Simulation summary

According to the study of a defect (r²SCAN, against HSE06's band edges), silver at an interstitial site in zircon-type ZrSiO$_{4}$ has a defect formation energy at mid-gap under the most favorable growth conditions of 4.99 eV and a silver interstitial defect formation energy relative to the pure element, with the Fermi level at midgap of 4.99 eV.

At the r²SCAN level, YTi$_{2}$Fe$_{9}$ (P4/mbm) shows a bulk modulus K of 133 GPa.

At the HSE06 with spin–orbit coupling level, electrons in BaSi2O5 (Pnma) shows an absolute Seebeck coefficient S(T = 300 K) at doping level N = 1e+18 cm⁻³ of -400 μV/K, an absolute Seebeck coefficient S(T = 300 K) at doping level N = 1e+19 cm⁻³ of -210 μV/K and an absolute Seebeck coefficient S(T = 300 K) at doping level N = 1e+20 cm⁻³ of -68 μV/K.

According to r²SCAN, a random mixed crystal of TeS$_{0.25}$O$_{1.75}$ (P4$_{1}$2$_{1}$2) has a ΔH$_{f}$ of -0.85 eV/atom.

According to r²SCAN, Ce5ZrN6 (C2/m) has a nearest-neighbour Zr–N distance of 2.33 angstrom and a nearest-neighbour Ce–N distance of 2.48 angstrom.

According to r²SCAN, YNiIr$_{2}$B$_{2}$ (Cmmm) has a single-crystal elastic constant C44 of 128 GPa, a single-crystal elastic constant C55 of 135 GPa and a single-crystal elastic constant C66 of 155 GPa.

According to r²SCAN, Gd3Ni2Pb (I4cm) has a V/N of 23.0 Å3/atom.

At the r²SCAN level, the (20-1) surface of Y2MoCrSi2C (Cm) (ending in half a plane of Y over Cr and, on the other side, ending in half a plane of Y over C) shows an average surface formation energy of 2.14 J/m2 and a mean surface stress (f$_{xx}$ + f$_{yy}$)/2 (tension positive) of 0.2 N/m.

At the r²SCAN level, CsCl-type RhIn (Pm$\bar{3}$m) shows a mean density of states in a window of roughly ±0.4 eV centred on E$_{F}$ of 0.485 states/eV per atom.

According to r²SCAN, V$_{12}$RhGe$_{3}$ (Pmmm) has an imaginary part of the interband dielectric function at 3 eV of 19 and an imaginary part of the interband dielectric function at 5 eV of 9.6.

At the r²SCAN level, KCu$_{7}$S$_{4}$ (P1) shows an electron DOS mass m$_{de}$ of 0.38 m₀, an effective density of states in the conduction band at 300 K of 5.8e+18 per cm³, an energy offset of the second conduction band from the first of 0.98 eV, an effective mass (holes) of 1.1 m₀, a m*$_{DOS}$,h of 2.5 m₀ and a valence band effective density of states N$_{v}$ at 300 K of 9.8e+19 per cm³.

According to MACE-MPA-0 (machine-learned potential), Hf3TaMn4 (P4/mmm) (remark: without LO-TO splitting) has an ω$_{max}$(Γ) of 232 cm-1.

According to rVV10, ZrSnS$_{2}$Te$_{2}$ (P3m1) (uniaxial strain ε = +1.5% along [11$\bar{2}$0]) has a mean density of states in a window of roughly ±0.2 eV centred on E$_{F}$ of 0.276 states/eV per atom, a strain-induced change in total energy of 1.252 meV per atom and a uniaxial stress (tension positive) of 0.823 GPa.

At the r²SCAN level, Nb$_{5}$Mo$_{5}$Si$_{6}$ (Cm) shows an avg. Bader vol. (Nb) of 14.0 Å3, an avg. Bader vol. (Mo) of 15.6 Å3 and an avg. Bader vol. (Si) of 15.5 Å3.

At the r²SCAN+rVV10 with HSE06 band edges level, P42/ncm AuI(001) on Pnma MoO3(100) shows a valence-band edge of AuI above that of MoO$_{3}$ of 2.71 eV and a conduction-band edge of AuI above that of MoO$_{3}$ of 1.61 eV.

At the HSE06 with spin–orbit coupling level, free carriers (electrons) in LaNbO$_{3}$(TeO$_{3}$) (P$\bar{1}$) (remark: The electrons are so heavy that they may hop rather than move in bands, which the calculation assumes) shows a (PF/τ)_max (300 K) of 6.6 ×10¹⁰ W/(m K² s), a (PF/τ)_max (600 K) of 6.9 ×10¹⁰ W/(m K² s) and a (PF/τ)_max (900 K) of 7.4 ×10¹⁰ W/(m K² s).

At the r²SCAN with HSE06 band edges level, a phosphorus-on-zinc antisite defect in chalcopyrite-type ZnGeP$_{2}$ (at the allowed chemical potentials that minimize its formation energy) shows a defect formation energy at the valence band maximum (q = -3) of 7.61 eV.

According to r²SCAN with HSE06 band edges, chromium substituting for yttrium in Y$_{2}$OS$_{2}$ (P2$_{1}$/c) (crystallographic site 4e at (0.36, 0.55, 0.25), synthesis conditions most favoring the defect) (remark: further charges may be stable) has an energy of defect formation with the Fermi level at the gap centre of 1.66 eV.

At the r²SCAN level, RbSrMg$_{4}$ (F$\bar{4}$3m) shows a bulk modulus K of 21 GPa.

According to r²SCAN+U, Fe2Ti3Sn(PO4)6 (P1) has an avg. Bader vol. (Fe) of 11.4 Å3, an avg. Bader vol. (Ti) of 7.6 Å3, an avg. Bader vol. (Sn) of 9.6 Å3, an avg. Bader vol. (P) of 2.8 Å3 and an avg. Bader vol. (O) of 15.5 Å3.

According to r²SCAN+rVV10, Fr$_{2}$GeP$_{2}$ (Ibam) has an electric field gradient V$_{zz}$ at Fr of -15.2 ×10²¹ V/m², a Fr-site field-gradient asymmetry parameter of 0.82, an electric field gradient V$_{zz}$ at Ge of -1.74 ×10²¹ V/m², a Ge-site field-gradient asymmetry parameter of 0.29, a Ge quadrupolar coupling magnitude of 8.26 MHz and a Ge NQR frequency ν$_{NQR}$ (highest line) of 1.37 MHz.

Experimentally, SnSe (B29, Pnma) has a band gap of 0.88 eV. At the HSE level, β-SnSe shows a computed band gap of 0.48 eV.

According to r²SCAN with spin–orbit coupling, electrons in Mo2SeS3 (P-6m2) (remark: The undoped crystal's own electrons and holes change the coefficient by 10 μV/K or more up to 10¹⁹ per cm³ at 900 K, and the second set's often at heavier doping and lower temperature too. Those values hang on the gap, and on giving electrons and holes the same relaxation time. r2SCAN usually makes a gap too narrow) has an absolute Seebeck coefficient S(T = 600 K) at doping level N = 1e+18 cm⁻³ of -654 μV/K, an absolute Seebeck coefficient S(T = 600 K) at doping level N = 1e+19 cm⁻³ of -458 μV/K, an absolute Seebeck coefficient S(T = 600 K) at doping level N = 1e+20 cm⁻³ of -263 μV/K and an absolute Seebeck coefficient S(T = 600 K) at doping level N = 1e+21 cm⁻³ of -106 μV/K.

According to r²SCAN+rVV10, the TaN(10$\bar{1}$0) [P$\bar{6}$2m]/cubic MgAl$_{2}$O$_{4}$(111) interface (remark: this method failed a lab check: work of separation) has an ideal work of separation of 4.20 J/m2.

According to r²SCAN+SOC, magnesium substituting for indium in D022 Pd$_{3}$In (1 of 8 replaced) (remark: doubtful: it includes the strain energy of another functional's geometry) has a substitution energy of 0.15 eV.

At the r²SCAN+U+rVV10 level, CrSn$_{2}$F$_{6}$ (C2/c) shows a Cr spin moment magnitude (with SOC) of 3.12 Bohr magnetons and a total spin magnetic moment with spin-orbit coupling of 4.00 μB per formula unit.

At the the bands' velocities (r²SCAN, with PBEsol's spin-orbit correction) level, Ta4CN3 (P-6m2) (spin-orbit: if heavy) shows an unscreened free-carrier plasma energy (r2SCAN meta-GGA, any SOC correction included) of 3.80 eV.

At the r²SCAN level, a (130)-oriented BaSr$_{2}$ZnO$_{4}$ surface (Cmcm) (terminated by a half layer of Zn over Ba) shows an E$_{CBM}$ − E$_{SS}$ (lowest unoccupied surface state) of 0.51 eV and an isotropic surface stress f (tensile positive) of 1.1 N/m.

Experimentally, unstrained CdSiP2 (chalcopyrite, I-42d) has a smallest direct gap of 2.71 eV (90 K, thermoreflectance). At the r²SCAN0 level, CdSiP2 (I-42d) (-1.5% biaxial strain in the (001) plane) shows a computed minimum vertical band gap of 2.971 eV.

At the r²SCAN with HSE06 band edges level, O vacancy in Mg3Nb2O8 (Cmce) (site 8f at 0 0.24 0.23) (remark: further charges may be stable) shows a luminescence band width at 300 K for capture of a hole by the defect with charge +1 of 0.67 eV.

According to r²SCAN, La$_{2}$YCuO$_{5}$ (Cm) has a volumetric mass density of 5.71 g/cm3, an energy relative to competing phases of 61 meV per atom and a cohesive energy (E$_{coh}$) of 6.50 eV/atom.

In the lab, unstrained MnSi (B20, P213) shows a saturation moment per atom of 0.2 μB (spontaneous moment per Mn; helimagnetic in zero field). According to GGA-PBEsol, B20 MnSi (+1.5% uniaxial deformation along [001], cell otherwise fixed) has a total magnetic moment per atom of 0.47 μ_B/atom.